1. GeTeSe (space group C2/m): r2SCAN+rVV10 cell volume V 387.7 Å³, number of formula units Z 4
2. ScNbCo4 (space group F-43m): rMS-RPBEl unit cell volume 304.7 Å³, number of atoms in the cell 24, volume per atom 12.69 Å³
3. Pt₂AgGa₂ (space group P3̄m1, no. 164): HSE06 hybrid DFT unit-cell volume 86.14 Å³, number of atoms in the cell 5
4. Cs2SnP2Se6 (space group P21/c): r2SCAN+D4 volume of the unit cell (44 atoms) 1478 Å³, volume per atom 33.60 Å³
5. LiCuIn₄As₂S₄ (space group Pmn2₁, no. 31): r2SCAN meta-GGA volume of the unit cell (24 atoms) 576.0 Å³
6. LiAlS2 (space group I-42d): optPBE-vdW unit-cell volume 321.3 Å³, number of atoms in the cell 16
7. TiTaMo₂ (space group F4̄3m, no. 216): r2SCAN+SOC unit cell volume (16 atoms) 259.2 Å³
8. Fe₁₄Ru₄IrGa₄Te₄ (space group P4/mmm, no. 123): r2SCAN meta-GGA unit cell volume 427.4 Å³, number of formula units Z 1
9. ReRu₉ (space group P6̄m2, no. 187): DFT (PBEsol) unit cell volume (Z = 1) 136.0 Å³
10. Y₂Hf₂N₃F₂ (space group R3̄m, no. 166): r2SCAN meta-GGA unit cell volume (hexagonal axes, Z = 3) 355.3 Å³
11. BeGaAsTe (space group R3m): r2SCAN+rVV10 cell volume V (hexagonal axes) 269.9 Å³, number of formula units Z 3
12. Zr₃TiSe₈ (space group Cm, no. 8): MACE-MPA-0 (machine-learned potential) volume of the unit cell 561.4 Å³, number of formula units Z 2
13. V₂MoSe₄Te₂ (space group P6̄m2, no. 187): rev-vdW-DF2 unit cell volume 200.7 Å³, number of formula units Z 1, volume per atom 22.30 Å³
14. Ba₂Mn₂P₂O (space group P6₃/mmc, no. 194): r2SCAN+rVV10 conventional cell volume (14 atoms) 315.1 Å³
15. Ti₁₀Sn₇ (space group P3̄1m, no. 162): DFT (PBEsol) unit cell volume 316.4 Å³, number of atoms in the cell 17, volume per atom 18.61 Å³
16. In₃Al₃Se₂Te₄ (space group Cm, no. 8): r2SCAN+D3(BJ) unit cell volume 769.8 Å³, number of formula units Z 2, volume per atom 32.08 Å³
17. NiPdAuZn₃ (space group I4/mmm, no. 139): HISS unit-cell volume 331.4 Å³, number of atoms in the cell 24, volume per atom 13.81 Å³
18. cubic WO₃: DFT-LDA unit cell volume 54.54 Å³, number of formula units Z 1, volume per atom 13.63 Å³
19. Fe₃IrPt₃Ni (space group P2/m, no. 10): DFT (PBEsol) volume of the conventional unit cell 106.0 Å³, number of formula units Z 1
20. Y₂Si₂O₇ (space group P2₁/c, no. 14): r2SCAN meta-GGA unit cell volume (44 atoms) 572.9 Å³, volume per atom 13.02 Å³
21. Ag3Co2F10 (space group P-1): r2SCAN meta-GGA cell volume V (Z = 1) 202.7 Å³
22. RuNbCN (space group R3m): DFT-LDA unit cell volume (hexagonal axes, 12 atoms) 123.9 Å³, volume per atom 10.33 Å³
23. BiSbSeTe2 (space group C2/m): r2SCAN+D3(BJ) conventional cell volume (Z = 4) 639.0 Å³
24. CaNiAs (space group I4₁md, no. 109): r2SCAN+rVV10 conventional cell volume (12 atoms) 225.4 Å³
25. SrCa₃Pd₄In₂ (space group P1, no. 1): SevenNet-0 (machine-learned potential) volume of the unit cell 243.0 Å³, number of atoms in the cell 10, volume per atom 24.30 Å³
26. α-Sr2VO4 (space group I4/mmm): SevenNet-0 (machine-learned potential) unit cell volume 191.4 Å³, number of formula units Z 2
27. VSnSb (space group Fddd): DFT (PBE) cell volume V 973.9 Å³, number of atoms in the cell 48, volume per atom 20.29 Å³
28. Ga₂S₃ (space group Pbcn, no. 60): DFT (PBEsol) unit cell volume 349.0 Å³, number of formula units Z 4
29. wolframite-type InNbO₄: r2SCAN+rVV10 unit cell volume 143.9 Å³, number of atoms in the cell 12
30. C₁₃H₁₅N₃O₂ (space group P1̄, no. 2): r2SCAN+rVV10 unit cell volume (Z = 2) 566.9 Å³, volume per atom 8.590 Å³
31. Cd₅ZnS₆ (space group Cm, no. 8): Stillinger-Weber (force field) cell volume V (Z = 2) 574.8 Å³
32. Sc₃S₄ (space group Cmmm, no. 65): r2SCAN meta-GGA conventional cell volume 279.2 Å³, number of formula units Z 2, volume per atom 19.94 Å³